First-principles data

InOCl in C2/m was studied in HSEsol, where its conventional cell volume (24 atoms) equals 446.9 Å³.